Calculated properties

Compound, Symmetry, Functional, Average interband ε₂ between 800 and 2500 nm
Ca1 Ga4 Ir4 La1, "P4/mmm, no. 123", DFT (r2SCAN), 24